DFT results

According to revPBE, half-Heusler MnNiSb has a speed of sound for longitudinal waves of 4.74 km s⁻¹, a transverse speed of sound of 2.54 km s⁻¹ and a characteristic Debye temperature Θ of 325 K. Experimentally, it has a Debye temperature of 312 K (bulk value, inelastic neutron scattering).

At the r2SCAN+rVV10 level, amorphous silicon calcium boron oxynitride (Si0.5Ca0.29B0.21O1.311N0.196) (remark: a learned potential made the glass) shows a longitudinal acoustic (LA) sound velocity v_LA of 6.05 km s⁻¹ and a v_T of 3.33 km s⁻¹.

According to optB88-vdW, bct indium metal has a speed of sound for longitudinal waves of 2.45 km s⁻¹, a transverse speed of sound of 0.811 km s⁻¹ and a characteristic Debye temperature Θ of 89.3 K. Experimentally, it has a longitudinal speed of sound of 2.56 km/s (polycrystal, 293 K), a transverse speed of sound of 710 m/s (A6 (tetragonal)) and a Debye temperature of 108 K (tetragonal, 0 K, calorimetric).

At the vdW-DF-cx level, gold shows a speed of sound for longitudinal waves of 3.25 km s⁻¹, a transverse speed of sound of 1.11 km s⁻¹ and a characteristic Debye temperature Θ of 145 K. Measurements on it find a longitudinal speed of sound of 3240 m/s (293 K, hard drawn), a transverse speed of sound of 1.2 km/s (approximate) and a Debye temperature of 164 K (calorimetric).